First-principles data

compound, space group, case, functional, remark, result
V4MoRu, P4/mmm, -, r²SCAN, -, K0 237 GPa
Cs3In2Cl7, I4/mmm, -, r2SCAN+rVV10, -, bare conduction-electron plasma energy Ep 2.36 eV; minimum Drude plasma frequency over polarization directions 0.02 eV; lowest plasmon excitation energy 1.61 eV; onset of interband transitions 3.91 eV; width of the transparent region above the plasmon frequency 2.30 eV; absorptance averaged over the solar spectrum in the opaque limit 67 %
KNa2FeO3(110) surface, Pnma, terminated by KFeO over Na4O4, r2SCAN+U, -, outward shift δz of outer Fe atoms with respect to mid-slab -0.23 angstrom; outward shift δz of outer K atoms with respect to mid-slab -0.04 angstrom; outward shift δz of outer O atoms with respect to mid-slab -0.32 angstrom
LaOI/ZrSeS vdW heterojunction, -, -, r2SCAN+rVV10 with HSE06 band edges, this method failed a lab check: barrier for holes, valence band offset ΔEv (positive if lower in LaOI) 0.731 eV
CuGaGeS4, I-4, -, r2SCAN+rVV10, -, shear modulus 35 GPa; elastic modulus (E) 86 GPa
TiMoPd, P4/nmm, on the lattice of VMoPd, HSE06, -, wavenumber of the lowest-lying optical phonon at the Brillouin zone centre (negative if imaginary) 107.1 1/cm
Sr3Cu2O5(001) surface, Immm, "terminated by O over Sr, from the bulk band edges", HSE06, -, surface IP 3.99 eV
RuTeCl, P-1, P-1 order with 62% unlike pairs, r2SCAN+rVV10, -, enthalpy of formation -0.33 eV per atom